{"compound": "a-Si0.57H0.26N0.17 (2.243 g/cc)", "method": "r2SCAN+rVV10", "remark": "a learned potential made the glass; this method failed its lab check; its conductivities tend to be low", "Allen–Feldman κ at 600 K [W/m·K]": 0.712}